Calculated properties

10H-carborundum (P3m1) / DFT (r2SCAN) / Kurtz–Perry effective second-harmonic generation coefficient dKP: 5.94 pm/V / largest second-harmonic generation d coefficient for all-parallel polarisations: 9.81 pm/V / Miller's rule coefficient Δ: 0.034 pm/V
BiYNa2S4 (P2/m) / r2SCAN shifted to the HSE06 gap / refractive index in the long-wavelength limit: 2.53 / clamped-ion dielectric permittivity ε(∞): 6.38 / refractive index at 589 nm: 2.72 / Δn(λ → ∞): 0.186 / optical birefringence at 589 nm: 0.245 / Abbe number: 9.9
Pb2NaICl4 (C2/m) / r2SCAN shifted to the HSE06 gap with spin–orbit coupling / refractive index in the long-wavelength limit: 2.27 / clamped-ion dielectric permittivity ε(∞): 5.16 / refractive index at 589 nm: 2.45 / Δn(λ → ∞): 0.303 / optical birefringence at 589 nm: 0.432 / Abbe number: 7.7
PtGeTe4 (C2/m) / r2SCAN+rVV10 / occupied Te 5s band centre relative to EF: -11.66 eV / tellurium 5p occupation number per atom: 4.1 / occupied Te 5p band centre relative to EF: -3.44 eV
Sn4Ti6Pa (R-3m) / DFT (r2SCAN) / DOS at EF with SOC: 0.69 per eV per atom
SrBa3Sb2 (Immm) / r2SCAN+rVV10 / nearest-neighbour Ba–Sb distance: 3.51 Å / nearest-neighbour Sr–Sb distance: 3.56 Å
AlInN2 (P3m1), +1.5% [0001] uniaxial strain / DSH / calculated band gap: 1.71 eV; vs experimental value: Al0.5In0.5N (alloy, wurtzite, P63mc): optical gap 2.56 eV (film, sputtered on sapphire, degenerate n-type 10^20-10^21 cm-3, Burstein-Moss shifted)
YN0.733S0.267 (Fm-3m), random alloy / DFT (r2SCAN) / average volume per atom: 16.4 Å^3/atom